Formula; Symmetry; Case; Method; Remark; Result
Cd₅Se₄Te; P3m1; vacant Se site, Wyckoff site 1a, x = 0, y = 0, z = 0.12; r2SCAN+rVV10 with HSE06 band edges; further charges may be stable; "zero phonon line (hole capture at charge +1) 0.68 eV; relaxation energy (hole capture at charge +1) 0.30 eV; mean phonon energy (hole capture at charge +1) 9 meV; lower bound on the Huang Rhys factor (hole capture at charge +1) 35.1; classical barrier to nonradiative capture (hole capture at charge +1) 0.12 eV; emission peak if radiative (hole capture at charge +1) 0.38 eV"
Ga₄GeSb₂Te; I-42m; vacant Sb site; r2SCAN+rVV10 with HSE06 band edges; further charges may be stable; "zero phonon line (electron capture at charge +1) 0.54 eV; relaxation energy (electron capture at charge +1) 0.29 eV; mean phonon energy (electron capture at charge +1) 9 meV; lower bound on the Huang Rhys factor (electron capture at charge +1) 31.2; classical barrier to nonradiative capture (electron capture at charge +1) 0.05 eV"
baddeleyite (O₂Zr); -; Cu interstitial defect; r2SCAN with HSE06 band edges; further charges may be stable; "zero phonon line (electron capture at charge +2) 2.84 eV; relaxation energy (electron capture at charge +2) 1.24 eV; mean phonon energy (electron capture at charge +2) 53 meV; classical barrier to nonradiative capture (electron capture at charge +2) 0.52 eV; emission peak if radiative (electron capture at charge +2) 1.60 eV; emission width at 300 K (electron capture at charge +2) 0.69 eV"
kotoite (B₂Mg₃O₆); -; vacant Mg site, Wyckoff site 2a, x = 0, y = 0, z = 0; r2SCAN with HSE06 band edges; -; "zero phonon line (electron capture at charge -1) 4.35 eV; relaxation energy (electron capture at charge -1) 1.17 eV; mean phonon energy (electron capture at charge -1) 92 meV; lower bound on the Huang Rhys factor (electron capture at charge -1) 12.7; classical barrier to nonradiative capture (electron capture at charge -1) 2.16 eV; emission peak if radiative (electron capture at charge -1) 3.18 eV"